DFT results

Task: estimate the DFT (r2SCAN) result for HfMnPt2 [P4/mmm].
Answer: ρ × λ (worst axis) 33.3 ×10⁻¹⁶ Ω m²

Q: What does DFT (r2SCAN) give for Ta3C2 [R-3c]?
A: The ρ × λ (worst axis) is 17.9 ×10⁻¹⁶ Ω m².

Task: estimate the DFT (r2SCAN) result for InCoMg4 [Immm].
Answer: ρ × λ (worst axis) 52.1 ×10⁻¹⁶ Ω m²

Task: estimate the DFT (r2SCAN) result for FeMo8 [I4/mmm].
Answer: ρ × λ (worst axis) 17.5 ×10⁻¹⁶ Ω m²

Q: What does DFT (r2SCAN) give for SnZn2Au [Cm]?
A: The ρ × λ (worst axis) is 13.2 ×10⁻¹⁶ Ω m².

Q: What does DFT (r2SCAN) give for Rh4TmGe2 [Pnma]?
A: The ρ × λ (worst axis) is 59.0 ×10⁻¹⁶ Ω m².

Task: estimate the DFT (r2SCAN) result for Sn2In3PtCa3 [P-62m].
Answer: ρ × λ (worst axis) 32.4 ×10⁻¹⁶ Ω m²

Q: What does r2SCAN+rVV10 give for ZrYSb [P4/nmm]?
A: The ρ × λ (worst axis) is 42.9 ×10⁻¹⁶ Ω m² and the degree of transport spin polarisation is 22 %.

Q: What does DFT (r2SCAN) give for In5Te [Cmmm]?
A: The ρ × λ (worst axis) is 19.8 ×10⁻¹⁶ Ω m².

Task: estimate the DFT (r2SCAN) result for GaPd6Mg5 [Immm].
Answer: ρ × λ (worst axis) 10.9 ×10⁻¹⁶ Ω m²

Q: What does DFT (r2SCAN) give for Pt6RhHf [P4/mmm]?
A: The ρ × λ (worst axis) is 11.1 ×10⁻¹⁶ Ω m² and the degree of transport spin polarisation is 16 %.

Q: What does DFT (r2SCAN) give for In3Cu2Sr [Cmcm]?
A: The ρ × λ (worst axis) is 66.1 ×10⁻¹⁶ Ω m².